DFT results

According to PBEsol+DMFT, HfTa2TiO8 (P2/m) (at 7.5 GPa) has a Sommerfeld parameter γ of 47.33 mJ/(mol K²).
At the PBEsol+DMFT level, a (100) slab of CoGa2 (I4/mmm) (4.0 Å film) shows a Sommerfeld parameter γ of 7.095 mJ/(mol K²).
At the PBEsol+DMFT level, NbMoB4 (P6/mmm) (1 + 1 superlattice) shows a Sommerfeld parameter γ of 6.384 mJ/(mol K²).
At the PBEsol+DMFT level, Rh4Co (R-3m) shows a Sommerfeld parameter γ of 33.910 mJ/(mol K²).
According to PBEsol+DMFT, CoNi3GeSi3 (R3) has a Sommerfeld parameter γ of 7.216 mJ/(mol K²).
According to PBEsol+DMFT, fluorite-type cobalt disilicide (CoSi2) (Fm-3m) has a Sommerfeld parameter γ of 2.604 mJ/(mol K²). Experimentally, it has a Sommerfeld coefficient of 3.69 mJ/(mol K²) (low-temperature specific heat).
At the PBEsol+DMFT level, δ-Ni2Al3 shows a Sommerfeld parameter γ of 3.485 mJ/(mol K²).
At the PBEsol+DMFT level, NbPt4Se8Te2 (P3m1) (at 2 GPa) shows a Sommerfeld parameter γ of 17.37 mJ/(mol K²).
According to PBEsol+DMFT, L10 titanium aluminide (TiAl) has a Sommerfeld parameter γ of 5.896 mJ/(mol K²).
At the PBEsol+DMFT level, Ni3PdZn4As4 (P-43m) shows a Sommerfeld parameter γ of 10.32 mJ/(mol K²).
According to PBEsol+DMFT, RhPt3 (Pm-3m) (+1.2% biaxial strain in the (001) plane) has a Sommerfeld parameter γ of 21.096 mJ/(mol K²).
According to PBEsol+DMFT, Co2RhAl (P4/mmm) has a Sommerfeld parameter γ of 47.12 mJ/(mol K²).
At the PBEsol+DMFT level, VFeNi2 (P4/mmm) (-0.5% biaxial strain in the (001) plane) shows a Sommerfeld parameter γ of 20.144 mJ/(mol K²).
According to PBEsol+DMFT, TaRu2Si (P4/mmm) has a Sommerfeld parameter γ of 6.360 mJ/(mol K²).
At the PBEsol+DMFT level, Nb2CrMn (Fm-3m) shows a Sommerfeld parameter γ of 9.152 mJ/(mol K²).
According to PBEsol+DMFT, Sc7Ni2Te2 (Imm2) has a Sommerfeld parameter γ of 26.04 mJ/(mol K²).